Calculated properties

* Zr12TiZn3 (space group P4/mmm, #123): r2SCAN mean Bader charge (Zr) 0.33 e, mean Bader charge (Ti) 0.19 e, mean Bader charge (Zn) -1.38 e
* BaSrHgSn (space group Amm2, #38): r2SCAN density 6.06 g/cm³, energy above competing phases 102 meV/atom, cohesive energy 2.54 eV/atom, states at Fermi level 0.94 per eV per atom